With r2SCAN shifted to the HSE06 gap, we obtain for K2ThTe3O12 (Pnma) a refractive index at 589 nm (along a) of 1.92, a refractive index at 589 nm (along b) of 1.87 and a refractive index at 589 nm (along c) of 1.89.
Calculations on Hf3MnB7 (Cmcm) with r2SCAN meta-GGA yield a field gradient Vzz (Mn) of 5.12 ×10²¹ V/m², a field gradient's asymmetry (Mn) of 0.37, a quadrupole coupling size (Mn) of 40.9 MHz and a highest NQR line (Mn) of 12.0 MHz.